DFT results

Calculations on orthorhombic Nb6Mo5Rh in Immm with r2SCAN meta-GGA yield an unscreened Drude plasma frequency ħω_p of 5.45 eV, a lowest unscreened intraband plasma energy over electric-field directions of 5.15 eV, a lowest volume plasmon energy Ep of 10.81 eV, a Q_LSP (−ε′/ε″) at 633 nm of 0.34, a solar absorptivity of the opaque material of 33 % and a luminous transmittance of a 10 nm thick film of 16 %. Calculations on tetragonal Hf3Se2 in I4/mmm with r2SCAN+rVV10 yield a volumetric mass density of 10.91 g/cm^3, an E_compound − E_competing phases of 39 meV/atom, a cohesion energy of 6.18 eV/atom and a total density of states (TDOS) at EF of 0.30 per eV per atom. Calculations on GaB4As3PSb in P1 with r2SCAN meta-GGA yield an average volume per atom of 15.6 Å^3/atom. With r2SCAN meta-GGA, we obtain for tetragonal PaRuPt2 in P4/mmm a principal EFG component Vzz at the Ru site of -7.22 ×10²¹ V/m², a (Vxx − Vyy)/Vzz at the Ru site of 0.00, a magnitude of the Ru quadrupole coupling constant of 80.3 MHz and a highest zero-field quadrupole resonance frequency of the Ru nuclei of 24.1 MHz. With r2SCAN+rVV10, we obtain for monoclinic Rb6IBr5 in C2/m a largest phonon frequency in the Brillouin zone of 128 cm-1, a highest longitudinal-optic mode frequency at the Brillouin zone centre of 128 cm-1, an average phonon frequency ⟨ω⟩ of 71 cm-1, a first-moment Debye temperature of 137 K, a widest phononic band gap of 0 cm-1 and a vibrational energy at 0 K of 13.3 meV/atom. With r2SCAN meta-GGA, we obtain for tetragonal TiTa4Fe5 in P4/mmm a μ_0M_s of 0.33 T and a spin polarisation at the Fermi level of 66 %. Calculations on S on N's site next to a vacancy of N in BN in F-43m with PBE0 (remark: S_N–v_N can rearrange into a lower defect; v_N can rearrange into a lower defect) yield an association energy (positive if bound) for (S_N-Va_N)^{2+} from S_N^{+} + Va_N^{+} of -0.21 eV and an association energy (positive if bound) for (S_N-Va_N)^{+} from S_N^{+} + Va_N^{0} of 1.15 eV. Calculations on holes in Ag3BiCd2O6 in C2/m with r2SCAN with spin–orbit coupling (remark: The undoped crystal's own electrons and holes change the coefficient by 10 μV/K or more up to 10²¹ per cm³ at 300 K, up to 10²¹ at 600 K and up to 10²¹ at 900 K, and the second set's often at heavier doping and lower temperature too. Those values, of which some even have their sign reversed, hang on the overlap, and on giving electrons and holes the same relaxation time. r2SCAN can close a real gap. HSE06 gives these bands a gap of 0.76 eV) yield a Seebeck coefficient (1e+18 cm⁻³ doping, 900 K) of -12 uV/K, a Seebeck coefficient (1e+19 cm⁻³ doping, 900 K) of -9 uV/K, a Seebeck coefficient (1e+20 cm⁻³ doping, 900 K) of 19 uV/K and a Seebeck coefficient (1e+21 cm⁻³ doping, 900 K) of 142 uV/K. Calculations on Hf2TiRh3 in Immm with r2SCAN meta-GGA yield a volume-normalized absorption cross section of a small nanosphere in water (400–700 nm) of 11 μm²/μm³ and a volume-normalized absorption cross section of a small nanosphere in water (700–1350 nm) of 4.8 μm²/μm³. In the lab, Cu on GaN shows a Schottky barrier for electrons of 1.35 eV (film, 5e+17 carriers per cm³, 298 K, sputtered Cu, corrected for ideality factor 1.2, I-V). Calculations on Cu (111) bonded to GaN (10−10) (wurtzite structure) with r2SCAN+rVV10 with HSE06 band edges yield an n-type barrier height of 1.51 eV. With r2SCAN meta-GGA, we obtain for tetragonal ordered W0.25Mo0.75 in P4/mmm a g(EF) of 0.51 per eV per atom. Calculations on MnB2O4 in C2/c with r2SCAN+U yield a C11 of 285 GPa, a C12 of 99.6 GPa, a C13 of 98.8 GPa, a C22 of 213 GPa, a C23 of 129 GPa and a C33 of 340 GPa. With PET-MAD-S 1.6 (machine-learned potential), we obtain for orthorhombic Fr2KTl3Cl6 in Amm2 a min. optical phonon freq. at Γ (imag. as negative) of -42.54 cm-1. Calculations on monoclinic CaGa2GeN4 in Pc (no spin) with r2SCAN meta-GGA yield a heat of formation of -0.65 eV/atom. Calculations on CuCN in P6mm (+1.2% biaxial strain in the (11-20) plane) with GGA-PBEsol (remark: doubtful) yield a conduction-band effective mass of 0.31 m0. Calculations on Im-3m Li(110) on Pbcn V2C(110), fit 2 with r2SCAN+rVV10 yield a shortest interfacial contact distance of 2.01 Å.